According to r2SCAN+rVV10, P4S5 (P212121) has a cell volume of 959.0 Å³ and a number of atoms in the cell of 36.

According to HSE06, Ir2SbAsTe2 (P21) has a unit cell volume (Z = 2) of 249.1 Å³.

At the r2SCAN level, HfTa2BeB5 (C2) shows a unit cell volume (18 atoms) of 172.6 Å³.

According to PBE, chalcopyrite AgGaS2 (I-42d) has a unit-cell volume (Z = 4) of 357.4 Å³.

At the PBE level, tetragonal zircon BiVO4 (I41/amd) shows a unit-cell volume of 354.7 Å³ and a number of formula units Z of 4.

At the PBEsol level, LaSc3O6 (Imm2) shows a cell volume of 246.9 Å³ and a number of atoms in the cell of 20.

According to PET-OMat-S (machine-learned potential), LaSrMgIn (F-43m) has a cell volume V (Z = 4) of 521.9 Å³.

At the HISS level, YGe3 (Cmcm) shows a volume of the unit cell of 325.9 Å³, a number of formula units Z of 4 and a volume per atom of 20.37 Å³.

According to r2SCAN, B27-TiB has a unit-cell volume (Z = 4) of 85.01 Å³ and a volume per atom of 10.63 Å³.

According to PET-MAD-S 1.6 (machine-learned potential), Sr2Zn2BiSbF2 (P4mm) has a unit-cell volume of 178.6 Å³, a number of formula units Z of 1 and a volume per atom of 22.32 Å³.

At the PBE level, Y3Ni4In4 (Immm) shows a volume of the unit cell (Z = 2) of 443.3 Å³.

According to r2SCAN+rVV10, double perovskite Ba2InTaO6 has a unit cell volume of 567.2 Å³ and a number of formula units Z of 4.

According to TM, AuCu3-type UIr3 has a cell volume of 64.13 Å³ and a number of formula units Z of 1.

At the LDA level, SiO2 (I41/amd) shows a volume of the conventional unit cell of 101.2 Å³ and a number of formula units Z of 4.

At the HSEsol level, Ir3NiSi2 (P-4m2) shows a cell volume of 82.71 Å³, a number of atoms in the cell of 6 and a volume per atom of 13.78 Å³.

At the r2SCAN level, ThCoGa4 (Cmcm) shows a unit cell volume of 423.4 Å³ and a number of formula units Z of 4.

At the PBE level, Mn3AlB2 (P63/mmc) shows a cell volume (Z = 2) of 127.6 Å³.

At the PBE level, ZrVC2 (P4/mmm) shows a unit cell volume of 44.87 Å³ and a number of formula units Z of 1.

At the r2SCAN level, Ga (R-3m) shows a volume of the conventional unit cell (hexagonal axes, 9 atoms) of 160.5 Å³ and a volume per atom of 17.83 Å³.

At the HSE06+D3(BJ) level, ZrTaNbMoS8 (Pmm2) shows a volume of the unit cell of 223.6 Å³ and a number of formula units Z of 1.

According to r2SCAN, BaCa2La3Ge3Sn3 (C2) has a unit cell volume of 720.1 Å³ and a number of formula units Z of 2.

According to r2SCAN, Ni4Cu4Bi3Sb (Fm-3m) has a volume of the conventional unit cell (Z = 8) of 1596 Å³ and a volume per atom of 16.63 Å³.

At the PBEsol level, VTi5C6 (C2/m) shows a cell volume of 233.2 Å³ and a number of formula units Z of 2.

According to r2SCAN, calcite-type ScBO3 has a unit cell volume (hexagonal axes) of 300.3 Å³, a number of atoms in the cell of 30 and a volume per atom of 10.01 Å³.

According to HSE06, HfTiP (P4/nmm) has a unit cell volume (6 atoms) of 95.47 Å³.

According to PBEsol, Sr4GeTeI2 (P2/m) has a unit-cell volume of 296.4 Å³, a number of atoms in the cell of 8 and a volume per atom of 37.05 Å³.

At the PBEsol level, FeIrMnAl (F-43m) shows a conventional cell volume (16 atoms) of 205.0 Å³ and a volume per atom of 12.81 Å³.

According to PET-OMat-S (machine-learned potential), Hf3AlN (Cmcm) has a cell volume V of 335.9 Å³ and a number of atoms in the cell of 20.

According to PBEsol, C40 VSi2 (P6422) has a volume of the unit cell (9 atoms) of 112.0 Å³ and a volume per atom of 12.44 Å³.

According to r2SCAN+rVV10, CuN3 (I41/amd) has a cell volume V of 364.2 Å³ and a number of formula units Z of 8.

At the SevenNet-l3i5+D3(BJ) (machine-learned potential) level, CaZr2TeO8 (Cmmm) shows a unit cell volume (Z = 2) of 313.8 Å³.

According to r2SCAN+U, monoclinic Gd2W3O12 has a unit cell volume (Z = 4) of 944.5 Å³.